{"compound": "YZn3Mn4O12", "space_group": "Im-3", "method": "r2SCAN+U", "L*": 57, "colour parameter a*": -1, "CIELAB b*": 8, "C*": 8}
{"compound": "hexagonal Nb₃V₂Si₃", "space_group": "P6₃/mcm, #193", "method": "DFT (r2SCAN)", "L*": 77, "colour parameter a*": 3, "CIELAB b*": 1, "C*": 3}
{"compound": "tetragonal VCoRh₂", "space_group": "P4/mmm, #123", "method": "DFT (r2SCAN)", "L*": 86, "colour parameter a*": 0.00, "CIELAB b*": -1, "C*": 1}
{"compound": "tetragonal ordered In₀.₅Ga₄.₅Sn", "space_group": "P4/mmm, #123", "method": "DFT (r2SCAN)", "L*": 96, "colour parameter a*": 0.00, "CIELAB b*": 1, "C*": 1}
{"compound": "orthorhombic CaRhSi₂", "space_group": "Cmcm, #63", "method": "DFT (r2SCAN)", "L*": 72, "colour parameter a*": 6, "CIELAB b*": 5, "C*": 8}
{"compound": "Ba2MgAu3Sb4", "space_group": "P-4m2", "method": "r2SCAN+rVV10", "L*": 73, "colour parameter a*": -2, "CIELAB b*": -1, "C*": 3}
{"compound": "CsCl-type LuMg", "method": "DFT (r2SCAN)", "L*": 79, "colour parameter a*": 2, "CIELAB b*": 3, "C*": 4}
{"compound": "orthorhombic HfNbGa₂", "space_group": "Amm2, #38", "method": "DFT (r2SCAN)", "L*": 74, "colour parameter a*": 2, "CIELAB b*": 5, "C*": 6}